orthorhombic Y2Co2SiC (Immm) by DFT-r2SCAN -> DOS at the Fermi level 0.18 per eV per atom
Rb2LaBiS4 (P2/m) by DFT-r2SCAN -> average high-frequency dielectric constant 5.381, n_avg (long-wavelength limit, mean over directions) 2.320
ScNi2(100) on top of AuZn(100) by r2SCAN+rVV10 -> W_sep 3.56 J/m², shortest interfacial contact distance 2.39 angstrom, junction contact potential -1.06 eV
triclinic Bi3VO7 (P-1) by DFT-r2SCAN -> convex hull distance ΔE_hull 0.0 meV per atom, E_coh 4.62 eV per atom, mass density 7.63 g/cm3, formation enthalpy with spin-orbit coupling -1.641 eV per atom